First-principles data

1. Hf<sub>2</sub>Pd<sub>2</sub>GaSb (space group No. 122): r2SCAN meta-GGA vibrational entropy (50 K) 21.6 J/(mol K), vibrational entropy (100 K) 75.0 J/(mol K), vibrational entropy (200 K) 160.2 J/(mol K), vibrational entropy (298 K) 216.0 J/(mol K), vibrational entropy (600 K) 318.6 J/(mol K), vibrational entropy (1000 K) 394.2 J/(mol K)
2. MnFe<sub>4</sub> (space group No. 87): r2SCAN meta-GGA energy above hull 84 meV/atom, cohesive energy 4.29 eV/atom, states at Fermi level 0.76 per eV per atom, unenhanced Sommerfeld coefficient 9.00 mJ/(mol K²), density 7.47 g/cm³